{"compound": "MoCrAs3", "space_group": "C2/m", "method": "r2SCAN meta-GGA", "calculated density [g/cm^3]": 7.25}
{"compound": "F6InMnV", "space_group": "P-31c", "method": "PBEsol+DMFT", "largest screened d-shell local moment in the paramagnetic phase [μB]": 4.912, "largest equal-time local magnetic moment of any d shell [μB]": 4.921}
{"compound": "Fm-3m KCl(110) on R-3m KLaO2(10-14), fit 2", "method": "r2SCAN+rVV10", "separation work [J/m²]": 0.371, "shortest film–substrate distance [Å]": 2.77, "interface dipole potential [eV]": 0.562}
{"compound": "In2N4SiZn", "space_group": "I-42m", "method": "r2SCAN meta-GGA", "a-axis lattice constant [Å]": 4.714, "unit-cell edge length c [Å]": 9.175, "calculated density [g/cm^3]": 6.176, "nearest-neighbor distance averaged over all atoms [Å]": 1.898}
{"compound": "Rh2YZn10", "space_group": "Fmmm", "method": "r2SCAN meta-GGA", "V_zz(Y) [×10²¹ V/m²]": -6.47, "η of the EFG at Y": 0.01, "V_zz(Rh) [×10²¹ V/m²]": -8.43, "η of the EFG at Rh": 0.21}
{"compound": "Ir1−xPdx (x = 0.254)", "space_group": "Fm-3m", "system": "random mixed crystal", "method": "r2SCAN meta-GGA", "formation energy per atom [eV atom⁻¹]": 0.1}
{"compound": "GeHfTe", "space_group": "P4/nmm", "system": "neutral V_Hf center, in the hafnium-rich limit", "method": "r2SCAN+rVV10", "E_f [eV]": 3.8}
{"compound": "rhombohedral CuLaO3 (10-14) surface", "system": "O termination above LaCuO", "method": "r2SCAN meta-GGA", "surface energy per unit area [J/m²]": 1.2}
{"compound": "LiSrZnF6", "space_group": "P312", "method": "vdW-DF-cx", "remark": "doubtful: a missing or small moment may come from starting with too little spin, or none", "D(E) averaged from about 0.2 eV below to about 0.2 eV above E_F [states/eV per atom]": 1.057}
{"compound": "Cd2Na4O10Si3", "space_group": "C2/c", "method": "r2SCAN shifted to the HSE06 gap", "long-wavelength index of refraction": 1.62, "optical dielectric constant": 2.62, "refractive index at a wavelength of 589 nm": 1.64, "long-wavelength birefringence": 0.005, "birefringence at 589 nm": 0.005, "Abbe's number": 48}
{"compound": "C16H9NO6", "space_group": "Pc", "method": "HSE06 hybrid DFT", "computed min. direct gap [eV]": 2.71, "computed band gap with SOC [eV]": 2.52}
{"compound": "Ge2SiSr2Zn", "space_group": "P6_3/mmc", "method": "r2SCAN meta-GGA", "Zn 3d electron count per atom (filled states)": 10, "DOS-weighted average of E − E_F over occupied Zn 3d states [eV]": -7.70, "Ge 4s electron count per atom (filled states)": 1.5, "DOS-weighted average of E − E_F over occupied Ge 4s states [eV]": -8.96, "Ge 4p electron count per atom (filled states)": 3.1, "DOS-weighted average of E − E_F over occupied Ge 4p states [eV]": -3.27}
{"compound": "Ge2ScTa2Y", "space_group": "P4mm", "method": "r2SCAN meta-GGA", "shear modulus G [GPa]": 57.6, "tensile modulus [GPa]": 149, "Poisson's ratio (μ)": 0.29, "calculated density [g/cm^3]": 8.84, "inverse volume compressibility [GPa]": 117, "elastic anisotropy index Aᵁ": 2.7}
{"compound": "melt-quenched amorphous Sn-Ge-In-O (cation ratio Sn:Ge:In = 65:28:7)", "method": "r2SCAN meta-GGA", "remark": "a learned potential made the glass", "static dielectric constant": 15.006}
{"compound": "AuRh2Te4", "space_group": "C2/m", "method": "r2SCAN meta-GGA", "Au 5d PDOS at E_F (states/eV/Au atom)": 0.15, "Rh 4d PDOS at E_F (states/eV/Rh atom)": 0.28, "Te 5s PDOS at E_F (states/eV/Te atom)": 0.019, "Te 5p PDOS at E_F (states/eV/Te atom)": 0.41}
{"compound": "AsCa2ClMg2S2", "space_group": "Imm2", "method": "r2SCAN meta-GGA", "remark": "without LO-TO splitting", "maximum zone-center phonon frequency (no LO-TO splitting) [1/cm]": 313}
{"compound": "TiRu(110)/SnTe(100) stack", "method": "r2SCAN+rVV10", "remark": "this method failed a lab check: work of separation", "separation work [J/m²]": 2.38}
{"compound": "Ca10(O2)(PO4)6", "space_group": "P1", "method": "DD-r2SCANH", "DD-r²SCANH direct–fundamental gap difference E_g,dir − E_g [eV]": 0.00}
{"compound": "N2S3Sm4", "space_group": "C2/m", "system": "T/K = 600", "method": "r2SCAN meta-GGA", "lattice thermal conductivity κ_L [W/mK]": 3.4, "phonon thermal conductivity of the isotopically pure crystal [W/mK]": 3.5, "lattice thermal conductivity at a crystallite size of 100 nm [W/mK]": 2.5, "lattice thermal diffusivity (D_lat) [mm²/s]": 2.0, "ρc_v [MJ/(m³ K)]": 1.75, "specific-heat-weighted anharmonic phonon linewidth in percent of frequency": 2.5}
{"compound": "Be8Ta3Ti", "space_group": "Fmmm", "method": "DFT (PBEsol)", "formation energy per atom [eV atom⁻¹]": -0.2}
{"compound": "Co2Ir3Rh3", "space_group": "Immm", "method": "r2SCAN meta-GGA", "density of states at the Fermi energy including spin-orbit interaction [per eV per atom]": 0.98, "E_coh (SOC) [eV atom⁻¹]": 5.51}
{"compound": "Rb3PuO4(OH)2·3H2O", "space_group": "C2/c", "method": "r2SCAN+U", "net magnetic moment μ [μB/atom]": 0.0}
{"compound": "stannite Ag2CdGeSe4", "method": "r2SCAN+rVV10 shifted to the HSE06 gap", "n(E ⊥ c) at 589 nm": 2.97, "refractive index n_c at 589 nm": 3.19}
{"compound": "K9O2Br3F", "space_group": "P-3m1", "method": "r2SCAN+rVV10", "ε″ (interband, 0.5 eV)": 0.52, "ε″ (interband, 0.75 eV)": 0.10, "ε″ (interband, 1 eV)": 0.03, "ε″ (interband, 1.25 eV)": 0.04, "ε″ (interband, 1.5 eV)": 1.2, "ε″ (interband, 2 eV)": 0.02}
{"compound": "melt-quenched amorphous (Al0.5B0.5)2O3", "method": "r2SCAN+rVV10", "remark": "a learned potential made the glass; this method failed its lab check; its conductivities tend to be low", "k_AF (T = 300 K) [W/mK]": 0.932, "thermal diffusivity (300 K) [mm²/s]": 0.439}
{"compound": "F11Sc2Zr", "space_group": "Ibam", "method": "HSE06 hybrid DFT", "largest magnitude of the magnetisation integrated over one F-centred atomic sphere [μB]": 0.62}
{"compound": "nickel trialuminide", "space_group": "Pmmm", "system": "biaxial ε_∥ = -0.8%, (001) plane", "method": "DFT (PBEsol)", "lowest optical-branch frequency at the BZ center (negative for an imaginary mode) [1/cm]": 133.8}
{"compound": "In6Se3S2", "space_group": "R-3m", "method": "r2SCAN+rVV10", "volume per atom [Å³ per atom]": 25}
{"compound": "CaFe4Sn6", "space_group": "Fmm2", "method": "r2SCAN meta-GGA", "⟨q_Bader⟩(Ca) [e]": 1.36, "⟨q_Bader⟩(Fe) [e]": -0.09, "⟨q_Bader⟩(Sn) [e]": -0.17}
{"compound": "F4La2S2Sr", "space_group": "I4/mmm", "system": "Zr_La center, at the allowed chemical potentials that minimize its formation energy", "method": "r2SCAN with HSE06 band edges", "remark": "further charges may be stable", "charge-state +1 formation energy (E_F at the VB maximum) [eV]": -1.25, "charge-state 0 formation energy (E_F at the VB maximum) [eV]": 0.91}
{"compound": "Bi2GeO5", "space_group": "Cm", "method": "r2SCAN meta-GGA", "remark": "signs depend on the cell's orientation", "SHG coefficient d33 [pm/V]": 7.70, "SHG coefficient d11 [pm/V]": 6.98, "SHG coefficient d31 [pm/V]": -2.54, "SHG coefficient d13 [pm/V]": -1.61, "SHG coefficient d32 [pm/V]": -1.14, "SHG coefficient d12 [pm/V]": -0.46}
{"compound": "Ca3OSi", "space_group": "Pm-3m", "system": "valence-band holes", "method": "r2SCAN + spin-orbit coupling", "remark": "The undoped crystal's own electrons and holes change the coefficient by 10 μV/K or more up to 10¹⁸ per cm³ at 300 K, up to 10¹⁹ at 600 K and up to 10¹⁹ at 900 K, and the second set's often at heavier doping and lower temperature too. Those values hang on the gap, and on giving electrons and holes the same relaxation time. r2SCAN usually makes a gap too narrow. HSE06 gives these bands a gap of 0.46 eV", "Seebeck coefficient S at T = 300 K and doping concentration 1e+18 cm⁻³ [μV/K]": 334, "Seebeck coefficient S at T = 300 K and doping concentration 1e+19 cm⁻³ [μV/K]": 174, "Seebeck coefficient S at T = 300 K and doping concentration 1e+20 cm⁻³ [μV/K]": 60}